First-principles data

Within DFT (r2SCAN), intermetallic PrPdZn [P-62m] is found to have a field gradient Vzz (Zn) of 1.62 ×10²¹ V/m², a field gradient's asymmetry (Zn) of 0.46, a quadrupole coupling size (Zn) of 4.78 MHz and a highest NQR line (Zn) of 1.38 MHz.